Computed values

We ran r2SCAN+U on MoO6Sc2V (#146) (at 300 K) and found that its frequency below which heat is carried in 100 nm grains (50%) is 111 cm-1 and its frequency below which heat is carried in 100 nm grains (90%) is 259 cm-1. We ran r2SCAN on CaIn2Mg (#225) (at 300 K) and found that its frequency below which heat is carried in 100 nm grains (50%) is 50 cm-1 and its frequency below which heat is carried in 100 nm grains (90%) is 87 cm-1. We ran r2SCAN+U on Cr2O8SnTe (#65) (at 600 K) and found that its frequency below which heat is carried in 100 nm grains (50%) is 136 cm-1 and its frequency below which heat is carried in 100 nm grains (90%) is 309 cm-1. When F2Mn3O4Si (#62) (at 300 K) is calculated with r2SCAN+U, the frequency below which heat is carried in 100 nm grains (50%) is 69 cm-1 and the frequency below which heat is carried in 100 nm grains (90%) is 194 cm-1.